| Formula | Space group | Case | experiment | Functional | Remark | Result |
|---|---|---|---|---|---|---|
| V3O4F2 | P1, #1 | - | - | r²SCAN+U | - | magnetization M 0.56 μ_B/atom |
| ZrNb3O6 | R-3 | - | - | DFT-r2SCAN | - | theoretical density 5.50 g/cc; decomposition energy (negative if stable) -15 meV per atom; crystal binding energy relative to isolated atoms 7.06 eV per atom |
| La2Pt3 | Cmce, #64 | - | - | DFT-r2SCAN | - | EFG asymmetry parameter η at the La site 1; magnitude of CQ(La) 24.9 MHz; frequency of the uppermost La NQR line 4.76 MHz |
| MgBeTe2 | Pmn2_1, #31 | holes | - | HSE06+SOC | - | thermopower S with 1e+18 carriers/cm³ at 900 K 615 uV/K; thermopower S with 1e+19 carriers/cm³ at 900 K 418 uV/K; thermopower S with 1e+20 carriers/cm³ at 900 K 235 uV/K; thermopower S with 1e+21 carriers/cm³ at 900 K 94 uV/K |
| YAuAgMg | F-43m | - | - | DFT-PBEsol | - | enthalpy of formation -0.57 eV per atom |
| Sr2HfO4 | Pbam, #55 | - | - | vdW-DF-cx | - | calculated lowest direct band-gap energy E_dir 3.481 eV |
| ThRhPd2 | P4/mmm | no spin | - | r²SCAN+rVV10 | - | calculated Eg 0.00 eV |
| TlUS3 | Pm-3m, #221 | - | - | r²SCAN+rVV10 | has imaginary modes | largest imaginary phonon frequency -66 1/cm; max. phonon frequency 437 1/cm; highest Γ-point LO phonon wavenumber 397 1/cm |
| K3MoO(SH)S3 | Pmn2_1, #31 | - | - | DFT-HSE06 | - | high-frequency dielectric constant ε∞ 3.42; refraction index 1.85; birefringence δ 0.120; electronic zero-frequency reflectivity R(0) 0.089; electronic polarisability 25.7 Å³ per formula unit |
| TiRh | P4/mmm, #123 | - | TiRh (phase not stated): Debye temperature 383 K (calorimetric) | BLYP | - | longitudinal sound velocity 5.23 km s⁻¹; transverse sound speed cT 2.13 km s⁻¹; Debye temperature TD 287 K |
| BaUTiO6 | P2_1/c, #14 | - | - | r²SCAN shifted to the HSE06 gap | - | long-wavelength refractive index 1.99; high-frequency dielectric constant ε∞ 3.96; 589 nm refractive index 2.04; birefringence Δn at long wavelengths 0.108; birefringence at a wavelength of 589 nm 0.094; νd 25 |
| Mg(10-10)/ML PtSe2 junction | - | - | - | r²SCAN+rVV10 | - | rigid work of separation 0.856 J m-2; out-of-plane spacing between the 2D layer and the electrode 2.02 Å; work function Φ of the contact 3.79 eV |